monoclinic K4H2ClBr (P2/m) (at 4 GPa) was studied in r2SCAN, where its a-axis length equals 7.017 Å, its length of lattice vector b equals 4.054 Å, its cell parameter along the c axis equals 7.050 Å, its ρ_calc equals 2.404 g/cm³, its average nearest-neighbor distance ⟨d_NN⟩ equals 2.785 Å and its minimum first-shell coordination distance d_min of K equals 2.692 Å.

Within r2SCAN, tetragonal Zr4GaB (P4/mcc) (at 2.5 GPa) is found to have an a-axis length of 6.360 Å, a cell parameter along the c axis of 5.364 Å, a ρ_calc of 6.819 g/cm³, an average nearest-neighbor distance ⟨d_NN⟩ of 2.631 Å, a minimum first-shell coordination distance d_min of Ga of 2.682 Å and a longest Ga–X distance (X = first-shell neighbor) of 2.861 Å.

monoclinic ordered Hf0.5Ti0.5Se2 (C2) was studied in r2SCAN+D3(BJ), where its a-axis length equals 12.65 Å, its length of lattice vector b equals 7.307 Å, its cell parameter along the c axis equals 13.78 Å, its ρ_calc equals 6.365 g/cm³, its average nearest-neighbor distance ⟨d_NN⟩ equals 2.568 Å and its β (conventional cell) equals 117.3 °.

In experiments on Mg2Si (Fm-3m), a = 6.35 Å (β (antifluorite), precipitate in Al alloy matrix). Within r2SCAN, antifluorite dimagnesium silicide is found to have an a-axis length of 6.328 Å.